According to optB88-vdW, PbGe3S2Se2 in Imm2 has a unit cell volume of 395.9 Å³ and a number of formula units Z of 2. At the DFT (PBEsol) level, Ti3VMoN5 in R3m shows a unit cell volume (hexagonal axes) of 276.4 Å³ and a number of formula units Z of 3. At the r2SCAN+rVV10 level, YMoB₄ in Pbam shows a unit cell volume (Z = 4) of 253.0 Å³. According to r2SCAN0, NaCaP in P6̄2m has a unit cell volume of 202.9 Å³ and a number of atoms in the cell of 9.